DFT results

Compound & System & Theory & Remark & Formation energy with Fermi level at valence band top (charge +2) [eV] & Formation energy with Fermi level at valence band top (charge +1) [eV] & Formation energy with Fermi level at valence band top (charge 0) [eV] \\
\hline
HP-clinoenstatite MgSiO3 & V_O center, 8f position, fractional coordinates 0.12, 0.27, 0.13, synthesis conditions most favouring the defect & r2SCAN with HSE06 band edges & further charges may be stable & -4.27 & -1.31 & 1.55 \\